First-principles data

r2SCAN predicts that Mn15FeV4N20 (P-4) has a magnetic moment per formula unit of 13.00 μB.

r2SCAN predicts that ScCo3Ge2 (P6/mmm) has a total magnetic moment of 0.00 μB per formula unit.

r2SCAN+rVV10 gives orthorhombic Rb2Ni2MnSe4 (#69) a magnetic moment per formula unit of 0.00 μB.

TASK gives tetragonal Hf4Fe3Rh (#123) (remark: another spin order may be lower) a net magnetic moment per formula unit of 2.93 μB.

PBEsol+U predicts that CaMnO3 (Cmcm) (remark: other calculations of this phase find no net moment) has a net moment of 3.0 μB per formula unit.

r2SCAN predicts that Ta2AsTe2 (R3m) has a magnetic moment of 0.00 μB/formula unit.

r2SCAN+rVV10 predicts that LaO(O2) (Cmcm) has a magnetic moment of 0.00 μB/formula unit.

PBEsol predicts that tetragonal PrFeSi (#129) (remark: 4f moments left out) has a net moment per formula unit of 0.00 μB.